First-principles data

| compound | space group | case | functional | result |
|---|---|---|---|---|
| Ag2MgSiSeS3 | Cm | - | r2SCAN, harmonic | ratio of the lowest phonon gap's upper edge to its lower (1 if there is no gap) by r2SCAN 1.05; zero-point energy by r2SCAN 38.7 meV per atom; vibrational entropy at 298 K by r2SCAN 271.2 J/(mol K) |
| Co3NiCu3 | Imm2 | (010) surface, 3.5 Å film | PBEsol+DMFT | electronic heat capacity coefficient γ 222.67 mJ/(mol K²) |